[HSE06 hybrid DFT] C₂₆H₂₀Eu₂N₄O₁₈ in P1̄: computed band-gap energy = 2.8 eV
[an optimally tuned hybrid with spin-orbit coupling] silver niobate (AgNbO₃) in C2/m: computed band-gap energy = 4.2 eV; vs measured: AgNbO3 (perovskite): band gap 2.8 eV